AgBa4Ge3 (Pmm2) by r2SCAN → plasma energy ħω_p 1.84 eV, rms Fermi velocity ⟨v_F²⟩^(1/2) 3.61 ×10⁵ m/s, product of electrical resistivity ρ and carrier mean free path λ 59.8 ×10⁻¹⁶ Ω m², minimum plasma frequency 0.64 eV, largest principal plasma frequency 2.69 eV, ρ × λ (best axis) 31.4 ×10⁻¹⁶ Ω m²
Cr5SrS8 (Cm) by r2SCAN → plasma energy ħω_p 0.49 eV, rms Fermi velocity ⟨v_F²⟩^(1/2) 0.88 ×10⁵ m/s, product of electrical resistivity ρ and carrier mean free path λ 202 ×10⁻¹⁶ Ω m², minimum plasma frequency 0.34 eV, largest principal plasma frequency 0.62 eV, ρ × λ (best axis) 130 ×10⁻¹⁶ Ω m²
Pd9MnTi2 (P4/mmm) by r2SCAN → plasma energy ħω_p 3.57 eV, rms Fermi velocity ⟨v_F²⟩^(1/2) 4.08 ×10⁵ m/s, product of electrical resistivity ρ and carrier mean free path λ 18.5 ×10⁻¹⁶ Ω m², minimum plasma frequency 2.61 eV, largest principal plasma frequency 3.96 eV, ρ × λ (best axis) 15.7 ×10⁻¹⁶ Ω m²
ordered Mg1.75Zn0.25In3 (P-1) by r2SCAN → plasma energy ħω_p 6.19 eV, rms Fermi velocity ⟨v_F²⟩^(1/2) 9.52 ×10⁵ m/s, product of electrical resistivity ρ and carrier mean free path λ 13.0 ×10⁻¹⁶ Ω m², minimum plasma frequency 6.02 eV, largest principal plasma frequency 6.48 eV, ρ × λ (best axis) 11.9 ×10⁻¹⁶ Ω m²